We ran r2SCANh on Ga2AgNaO4 [P-3m1] (remark: without LO-TO splitting) and found that its maximum zone-center phonon frequency (no LO-TO splitting) is 681 cm⁻¹.
We ran r2SCAN+rVV10 on CaCl2·H2O [Pnma] and found that its volume per atom is 15 Å³ per atom.
When Sr2CdGe2OS6 [P-421m] is calculated with r2SCAN0, the E_form is -1.5 eV atom⁻¹.
When Cu2Pt7 [P-31m] is calculated with PET-OMAD-S (machine-learned potential), the incompressibility is 242 GPa.
We ran r²SCAN on a (311) slab of Hf4InS8 [F-43m] and found that its surface energy is 0.5 J m-2.
When double perovskite RuLa2NaO6 is calculated with HSE, the high-frequency dielectric constant ε_∞ is 4.70, the refractive index (RI) is 2.17, the double refraction is 0.064, the optical reflectivity at photon energies below E_g is 0.136 and the clamped-ion polarisability is 17.6 Å³ per formula unit.
We ran r²SCAN on In2Ag2SrBa [P-3m1] and found that its net magnetization is 0.0 μB/atom.
We ran r²SCAN on HfZr2N3 [P-3m1] and found that its E_form is -1.9 eV atom⁻¹.